{"formula": "Y2ScRhGa3Si2", "sg": "No. 38", "xc": "r2SCAN", "ħω_p [eV]": 2.82, "√⟨v_F²⟩ [×10⁵ m/s]": 4.83, "product of electrical resistivity ρ and carrier mean free path λ [×10⁻¹⁶ Ω m²]": 31.1, "lowest Drude plasma frequency [eV]": 2.66, "largest principal plasma frequency [eV]": 3.09, "resistivity × MFP along the best axis [×10⁻¹⁶ Ω m²]": 23.4}
{"formula": "Sr2NiPd4Sn3", "sg": "No. 115", "xc": "r2SCAN", "ħω_p [eV]": 3.56, "√⟨v_F²⟩ [×10⁵ m/s]": 4.53, "product of electrical resistivity ρ and carrier mean free path λ [×10⁻¹⁶ Ω m²]": 19.0, "lowest Drude plasma frequency [eV]": 2.03, "largest principal plasma frequency [eV]": 4.12, "resistivity × MFP along the best axis [×10⁻¹⁶ Ω m²]": 14.5}